Computed values

- Mn5O12Si3 garnet: HSEsol cell volume 1613 Å³, number of formula units Z 8, volume per atom 10.08 Å³